SrCa5Mg4 (P4/mmm)
functional: DFT (r2SCAN)
bulk modulus: 22 GPa

AuSr2 (I4/mmm)
functional: SevenNet-l3i5 (machine-learned potential)
elastic constant C44: 11.64 GPa
isotropic Poisson ratio (VRH): 0.278
isotropic aggregate VP: 2.790 km s⁻¹
polycrystalline shear wave velocity: 1.547 km s⁻¹
θD from the mean sound velocity: 154.5 K

CoLa2 (C2/m)
functional: DFT (r2SCAN)
EFG tensor eigenvalue Vzz for Co: -9.04 ×10²¹ V/m²
electric field gradient asymmetry η at the cobalt nucleus: 0.09
magnitude of CQ(Co): 91.8 MHz
highest ν_NQR(Co): 19.7 MHz

Ca4LaY3Te8 (R-3m), S substituting for Te (next to 3 Ca, 1 La and 2 Y), 1 in 16
functional: DFT (r2SCAN)
a-axis length: 8.803 Å
lattice constant c: 21.92 Å
mean dopant-site bond length (CN = 6): 2.918 Å
volume change per atom: -1.808 %

Zn3Ag2SiAs4 (Pmma)
functional: r2SCAN+rVV10
mean atomic volume: 20 Å³ per atom

Tl2Pt3SnS6 (P-3m1)
functional: r2SCAN shifted to the HSE06 gap
calculated absorption threshold measured from the band-gap energy: 0.34 eV
direct absorption onset at α = 10 μm⁻¹: 2.41 eV
589 nm absorption coefficient due to k-conserving transitions: 0.76 per μm
maximum theoretical PV efficiency for a 0.5-micrometer-thick absorber (direct absorption only): 18.1 %

Sn2CuNi3 (P6/mmm)
functional: N12
density of states within about 0.2 eV of the Fermi energy: 0.507 states/eV per atom

Tb3InS6 (Pnnm)
functional: DFT (r2SCAN)
electron effective mass m*: 0.55 m_e